Calculated properties

| compound | symmetry | theory | contrast of the mask's dense lines [%] | mask's difference in best focus between two pitches [nm] |
|---|---|---|---|---|
| HfReSi (hafnium rhenium silicide) | P-62m, No. 189 | Meep, on r2SCAN | 96.1 | 6.0 |